DFT results

- Zn2Au4MgBa in No. 166: r2SCAN meta-GGA interband part of Im ε(ω) at a photon energy of 0.5 eV 65, interband part of Im ε(ω) at a photon energy of 0.75 eV 52, interband part of Im ε(ω) at a photon energy of 1 eV 53, interband part of Im ε(ω) at a photon energy of 1.25 eV 36, interband part of Im ε(ω) at a photon energy of 1.5 eV 28, interband part of Im ε(ω) at a photon energy of 2 eV 11
- Sr2SmSbO6 in P21/c, W on Sb's site: r²SCAN with HSE06 band edges (remark: further charges may be stable; 4f levels left out) (0/−) acceptor level above the valence band 4.72 eV
- γ-Y2Si2O7, Mg dopant on an Y site: r²SCAN with HSE06 band edges (remark: further charges may be stable) zero-phonon line energy E_ZPL for capture of an electron by the defect with charge 0 5.03 eV, reorganisation energy λ for electron capture by a centre of charge 0 1.44 eV, average phonon energy ⟨ħω⟩ for electron trapping at a defect of charge 0 73 meV, Huang–Rhys factor (lower bound) for electron capture in the 0 charge state 19.6, classical barrier for nonradiative electron capture in the 0 charge state 2.23 eV, emission maximum assuming radiative electron capture by a center of charge 0 3.59 eV
- InZn2AgS4 in No. 121, missing In atom: HSE06 hybrid DFT (remark: further charges may be stable) (2+/+) double donor level above the valence band 0.35 eV, (2+/+) double donor level below the conduction band 1.82 eV
- FeNa2KO3 in No. 62: r²SCAN+U largest sphere-integrated spin magnetic moment 3.65 μ_B, total energy of the lowest non-AM ordering minus that of the lowest AM ordering -157 meV per magnetic atom
- BaCd2As2 in I4/mmm, carriers: both: HSE06 hybrid DFT minimum eigenvalue of the electron effective mass tensor at the HSE06 level 0.21 mₑ, maximum eigenvalue of the electron effective mass tensor at the HSE06 level 1.88 mₑ, assured electron density-of-states effective mass (HSE06) 0.42 mₑ, HSE06 conduction-band complexity factor 1.7, assured HSE06 conduction-band complexity factor 1.7, smallest HSE06 direct gap between the first and second conduction bands near the band edge 0.89 eV
- NdSrH5 in No. 109: r2SCAN meta-GGA m_h* (ab plane) 0.34 mₑ, m_h* (∥ c) 0.26 mₑ
- transjordanite (Ni2P): r2SCAN meta-GGA Ni root mean square displacement (1D RMSD) at 0 K 0.046 Å, P root mean square displacement (1D RMSD) at 0 K 0.046 Å
- ordered Ta0.75Nb0.25B in No. 221: r2SCAN meta-GGA V/N 12.1 Å³ per atom
- RhSrSbO6 in No. 149: r2SCAN meta-GGA Neel temperature 80 K, mean-field estimate of the ordering temperature 119 K, T_CW 103 K, energy width of the spin-wave spectrum 45 meV, highest magnon speed 4.5 km/s, minimum magnon velocity v_min 1.6 km/s
- La3Mg2Au3Sn in Amm2, (011) surface, ending in half a plane of La over Au: r2SCAN meta-GGA E_vac − E_F 3.07 eV
- trigonal Sb2Te(0001)/rhombohedral NaBiO3(0001) junction: r²SCAN+rVV10 (remark: this method failed a lab check: work of separation) ideal work of separation 0.258 J/m²
- Rb2NbI6O18 in No. 148: r2SCAN meta-GGA modulus of the niobium nuclear quadrupole coupling e²Qq/h 86.8 MHz, position of the highest-frequency peak in the niobium NQR spectrum 13.9 MHz, V_zz at the I nucleus -58.0 ×10²¹ V/m², asymmetry parameter η of the I EFG tensor 0.48, modulus of the iodine nuclear quadrupole coupling e²Qq/h 965 MHz, position of the highest-frequency peak in the iodine NQR spectrum 278 MHz
- Mo2TiCN2 in No. 156: PET-OMat-S (machine-learned potential) C44 154.9 GPa, isotropic Poisson ratio (VRH) 0.251, aggregate compressional wave velocity V_P 8.440 km/s, v_t (polycrystal) 4.868 km/s, Θ_D (elastic) 742.6 K
- WCrO4 in No. 65: r²SCAN+U V_zz at the Cr nucleus -2.86 ×10²¹ V/m², asymmetry parameter η of the Cr EFG tensor 0.73, modulus of the chromium nuclear quadrupole coupling e²Qq/h 10.4 MHz, position of the highest-frequency peak in the chromium NQR spectrum 5.64 MHz, V_zz at the W nucleus 9.94 ×10²¹ V/m², asymmetry parameter η of the W EFG tensor 0.71
- ordered AgInSe0.5S1.5 in No. 5: r²SCAN+rVV10 C44 17.9 GPa, C55 11.5 GPa, C66 20.0 GPa, C15 -7.1 GPa, C25 -0.7 GPa, C35 3.6 GPa
- InGaPSb in P2221: PBEsol0 (remark: doubtful: the run may have ended in a false, metastable or unconverged electronic or spin state) calculated minimum direct energy gap 0.351 eV
- Rb2KTaSe4 in I-42m: r²SCAN+rVV10 V_zz at the Se nucleus 1.51 ×10²¹ V/m², asymmetry parameter η of the Se EFG tensor 0.23
- C7H5NO5Sr in No. 2, electron carriers: r²SCAN + spin-orbit coupling (remark: The electrons are so heavy that they may hop rather than move in bands, which the calculation assumes) (PF/τ)_max (300 K) 4.2 ×10¹⁰ W/(m K² s), (PF/τ)_max (600 K) 4.5 ×10¹⁰ W/(m K² s), (PF/τ)_max (900 K) 4.8 ×10¹⁰ W/(m K² s)
- UY2K2Te6 in No. 12: HSE06 hybrid DFT calculated E_gap 1.72 eV
- V2Ta4C3S3 in No. 15: r2SCAN meta-GGA avg. Bader vol. (Ta) 11.9 Å3, avg. Bader vol. (V) 9.0 Å3, avg. Bader vol. (C) 11.6 Å3, avg. Bader vol. (S) 18.6 Å3
- ZrZnCl6 in No. 163: r²SCAN+rVV10 ΔH_f -1.88 eV atom⁻¹
- Cu2HgSiTe2S2 in C2: HSE06 + spin-orbit coupling thermopower S (undoped, T = 600 K) -362 uV/K, thermopower S (undoped, T = 900 K) -287 uV/K
- HfGeO4 in No. 141: r2SCAN meta-GGA V_zz at the Hf nucleus 19.8 ×10²¹ V/m², asymmetry parameter η of the Hf EFG tensor 0.00, modulus of the hafnium nuclear quadrupole coupling e²Qq/h 1611 MHz, position of the highest-frequency peak in the hafnium NQR spectrum 345 MHz, V_zz at the Ge nucleus -7.09 ×10²¹ V/m², asymmetry parameter η of the Ge EFG tensor 0.00